First-principles data

| Compound | Symmetry | Functional | Result |
|---|---|---|---|
| BiLuO4 | C2/c | r²SCAN | lutetium phonon band centre 129 1/cm; bismuth phonon band centre 147 1/cm; oxygen phonon band centre 413 1/cm |
| Li12Mg3Si4 | I-43d | r²SCAN | average partial charge on lithium by Bader partitioning 0.83 e; average partial charge on magnesium by Bader partitioning 1.37 e; average partial charge on silicon by Bader partitioning -3.53 e |